DFT results

r²SCAN gives pyrite-type PdSb$_{2}$ a field gradient Vzz (Pd) of -2.24 ×10²¹ V/m², a field gradient's asymmetry (Pd) of 0.00, a quadrupole coupling size (Pd) of 35.7 MHz, a highest NQR line (Pd) of 10.7 MHz, a field gradient Vzz (Sb) of 4.93 ×10²¹ V/m² and a field gradient's asymmetry (Sb) of 0.00.

r²SCAN predicts that the (001) facet of SnAu$_{3}$Mg$_{2}$La$_{3}$ (Amm2, no. 38) (Au termination above 2 Mg) has a work function of 3.55 eV.

r²SCAN gives $\mathrm{Si_{i}}$ diffusion in zincblende BN (net charge 0) (remark: At the highest saddle the closed shell isn't the lowest electronic state) a migration barrier (in all three dimensions) of 5.80 eV.

r2SCAN+U gives AcV$_{3}$B$_{4}$O$_{12}$ (R3, no. 146) a hole mass (in the ab plane) of 18 m_e and a hole mass (along c) of 11 m_e.

r2SCAN + SOC gives CoNi12Rh3 (P4/mmm) a magnetic anisotropy constant of -0.39 MJ/m³, a magnetic anisotropy energy of -0.034 meV per magnetic atom and a spin magnetisation of 0.94 T.

r2SCAN with HSE06 band edges predicts that an As-on-Se substitution in AgYSe$_{2}$ (P2$_{1}$2$_{1}$2$_{1}$, no. 19) (4a site (0.23, 0.59, 0.73), most favorable growth conditions for the defect) has a formation energy with Fermi level at valence band top (charge -1) of 2.22 eV.

HSE06 predicts that conduction electrons in PrTlTe$_{2}$ (R-3m, no. 166) has a Seebeck coefficient at 900 K (doping 1e+18 per cm³) of -628 μV/K, a Seebeck coefficient at 900 K (doping 1e+19 per cm³) of -510 μV/K, a Seebeck coefficient at 900 K (doping 1e+20 per cm³) of -314 μV/K and a Seebeck coefficient at 900 K (doping 1e+21 per cm³) of -130 μV/K.

PBEsol gives Nb$_{5}$Ta$_{2}$N$_{7}$ (P-6m2, no. 187) a bulk modulus of 344 GPa.

r2SCAN+rVV10 gives a-Sn$_{0.54}$Mg$_{0.26}$Ga$_{0.2}$O$_{1.64}$ (remark: a learned potential made the glass) a harmonic heat capacity (100 K) of 0.175 J/(g K), a harmonic heat capacity (150 K) of 0.270 J/(g K), a harmonic heat capacity (200 K) of 0.346 J/(g K), a harmonic heat capacity (250 K) of 0.403 J/(g K), a harmonic heat capacity (300 K) of 0.445 J/(g K) and a harmonic heat capacity (400 K) of 0.498 J/(g K).

r²SCAN predicts that SnInPd$_{2}$ (Imma, no. 74) has a unscreened plasma energy of free electrons of 5.33 eV, a least unscreened plasma energy over polarisations of 5.24 eV, a lowest plasmon of 11.08 eV, a plasmonic quality −ε1/ε2 at 633 nm of 0.11, a sunlight absorbed by an opaque piece of 36 % and a daylight through a 10 nm film of 21 %.

r2SCAN+U+rVV10 gives KCuMgCl5 (C2/c) a quadrupole coupling size (Cu) of 97.1 MHz, a highest NQR line (Cu) of 48.5 MHz, a field gradient Vzz (Mg) of -1.23 ×10²¹ V/m², a field gradient's asymmetry (Mg) of 0.33, a quadrupole coupling size (Mg) of 5.90 MHz and a highest NQR line (Mg) of 1.74 MHz.

r²SCAN gives ZnCdHgO3 (C2/m) (remark: doubtful) a hole mass (harmonic mean over directions) of 0.992 m_e.

PBEsol gives BaSrUNiO6 (F-43m) a shear modulus (Hill average) of 53.24 GPa, a Young's modulus (Hill average) of 141.0 GPa, a highest zone-centre vibration of the computed cell of 718.1 cm⁻¹, a Poisson's ratio (Hill average) of 0.324, a longitudinal speed of sound in a polycrystal of 5.223 km/s and a transverse speed of sound in a polycrystal of 2.666 km/s.

r2SCAN+U predicts that AlCo$_{2}$NaF$_{8}$ (P2/m, no. 10) has a mean Bader basin volume (Na) of 7.5 Å³, a mean Bader basin volume (Co) of 9.5 Å³, a mean Bader basin volume (Al) of 3.1 Å³ and a mean Bader basin volume (F) of 13.5 Å³.

r²SCAN predicts that IrRuCa$_{2}$O$_{6}$ (C2/m, no. 12) has a formation energy of -1.98 eV/atom.

r²SCAN predicts that the (001) surface of LaO3 (Cmcm) (6.2 Å film) has a surface energy of 0.82 J/m2.

MS0 predicts that Sn$_{3}$WS$_{6}$Te$_{2}$ (P3m1, no. 156) (keeping the WMo$_{3}$S$_{6}$Te$_{2}$ lattice) (remark: doubtful) has a density of states within about 0.4 eV of the Fermi level of 0.285 states/eV per atom.

HSE06 predicts that Y$_{2}$Gd$_{2}$HO$_{4}$TeF (I-4m2, no. 119) has a calculated band gap of 2.03 eV.

r²SCAN gives NpCeN$_{3}$ (Pnma, no. 62) a nearest neighbours (Np–N) of 2.07 Å and a nearest neighbours (Ce–N) of 2.40 Å.

r2SCAN+rVV10 gives Cs$_{3}$OAt (P6$_{3}$/mmc, no. 194) a formation energy of -1.44 eV/atom.

r²SCAN predicts that BaLa5In6 (P2/m) has a resistivity times mean free path along worst axis of 37.0 ×10⁻¹⁶ Ω m².

r2SCAN+rVV10 shifted to the HSE06 gap predicts that UBi$_{2}$Na$_{3}$Se$_{6}$ (C2/m, no. 12) has a refractive index at long wavelengths of 2.84, an electronic permittivity of 8.05, a refractive index at 589 nm of 2.88, a birefringence at long wavelengths of 0.309, a birefringence at 589 nm of 0.186 and an onset of direct absorption at 1 per μm of 1.55 eV.

r2SCAN+U predicts that mangangordonite (MnAl$_{2}$(PO$_{4}$)$_{2}$(OH)$_{2}$·8H$_{2}$O) has a net magnetic moment of 0.12 μB/atom.

r²SCAN predicts that Pt$_{4}$Y (Imma, no. 74) has a width of hyperbolic range of 0.00 eV and a mean interband ε2 from 800 to 2500 nm of 45.

r²SCAN gives a neutral Sn vacancy (site 5 of 6) in Sn6GeSi5 (P3m1) (36-atom cell) a calculated gap between filled and empty levels of 0.000 eV.

DD-RSH-CAM gives interstitial H in LaAsO4 (I41/a) a transition level above valence band (+1/-1) of 5.64 eV and a transition level below conduction band (+1/-1) of 2.39 eV.

r²SCAN gives Pt$_{12}$Y$_{3}$Sb (P4/mmm, no. 123) a unscreened plasma energy of free electrons of 3.04 eV, a least unscreened plasma energy over polarisations of 2.51 eV, a lowest plasmon of 12.94 eV, a sunlight absorbed by an opaque piece of 44 %, a daylight through a 10 nm film of 14 % and a width of hyperbolic range of 0.00 eV.

r²SCAN predicts that the Mössbauer hyperfine parameters of 197Au in Heusler InAu$_{2}$Nd has a quadrupole splitting (Au) of 0.00 mm/s.

r²SCAN predicts that the (010) facet of SnGe (Pnnm, no. 58) has a surface energy of 0.81 J/m2.

r2SCAN with HSE06 band edges predicts that a P-on-B antisite in Sr$_{3}$BO$_{3}$P (P6$_{3}$/mmc, no. 194) (at the chemical potential limit most favorable to the defect) (remark: further charges may be stable) has a formation energy with Fermi level at valence band top (charge +1) of 0.42 eV and a formation energy with Fermi level at valence band top (charge 0) of 0.69 eV.

r²SCAN predicts that Ir$_{6}$WV (P4/mmm, no. 123) has a nearest neighbours (Ir–Ir) of 2.70 Å, a nearest neighbours (V–Ir) of 2.71 Å and a nearest neighbours (W–Ir) of 2.72 Å.

MACE-MPA-0 (machine-learned potential) predicts that FeTi$_{4}$ (I4/m, no. 87) (under biaxial strain of -0.8% in the (001) plane) has an energy relative to the unstrained cell of 1.372 meV/atom and a mean in-plane stress, positive in tension of -1.794 GPa.